Computed values

1. CuAu5In2 (space group Pmm2, No. 25): PBEsol unit cell volume 138.3 Å³, number of formula units Z 1
2. PbCd3S4 (space group Cm, No. 8): r²SCAN unit cell volume 865.1 Å³, number of atoms in the cell 32
3. Li2Pb (space group Fd-3m, No. 227): PET-OMat-S (machine-learned potential) unit cell volume (Z = 8) 511.4 Å³
4. ZrCoPd2 (space group Fm-3m, No. 225): r²SCAN unit cell volume (Z = 4) 256.0 Å³
5. RuVCN (space group P3m1): PBEsol unit cell volume 73.01 Å³, number of formula units Z 2, volume per atom 9.126 Å³
6. AuCuSn2 (space group P-3m1, No. 164): revPBE unit cell volume 88.73 Å³, number of atoms in the cell 4
7. Pd5Cu2Ga (space group Pbam): r²SCAN unit cell volume 223.4 Å³, number of formula units Z 2, volume per atom 13.96 Å³
8. Ir2GaSb (space group P-6m2): PBE unit cell volume (4 atoms) 73.41 Å³, volume per atom 18.35 Å³